Calculations on InCd2AgS4 in Pmn2_1 (bands: hse06, direction: fastest, kelvin: 300, field: 100, length: 50) with ensemble Monte Carlo (on r2SCAN's valleys corrected by HSE06) yield an average electron velocity over the first 50 nm at 100 kV/cm of 2.75 10⁷ cm/s and an electron drift mobility in the field direction from Monte Carlo simulation of 650 cm2/V·s.